First-principles data

[r2SCAN] AgGa6Al12 in R-3: elastic tensor component C15 = -4.3 GPa
[r2SCAN] AgIn0.5Rh0.5O2 in R-3m, disordered solid solution: E_form = -0.97 eV/atom
[r2SCAN with spin–orbit coupling] Cu2ZnSnSe2S2 in Fmm2 (remark: The undoped crystal's own electrons and holes change the coefficient by 10 μV/K or more up to 10¹⁸ per cm³ at 300 K, up to 10¹⁹ at 600 K and up to 10²⁰ at 900 K, and the second set's often at heavier doping and lower temperature too. Those values, of which some even have their sign reversed, hang on the gap, and on giving electrons and holes the same relaxation time. r2SCAN usually makes a gap too narrow. HSE06 gives these bands a gap of 0.82 eV): relaxation-time-normalized electrical conductivity of the undoped crystal at 300 K = 0.075 ×10¹⁸ per Ω m s, relaxation-time-normalized electrical conductivity of the undoped crystal at 600 K = 0.71 ×10¹⁸ per Ω m s, relaxation-time-normalized electrical conductivity of the undoped crystal at 900 K = 2.0 ×10¹⁸ per Ω m s
[r2SCAN] stannite Cu2CdGeS4 (remark: signs depend on the cell's orientation): ionic contribution to the Pockels coefficient r41 = 1.15 pm/V, ionic contribution to the Pockels coefficient r63 = 0.17 pm/V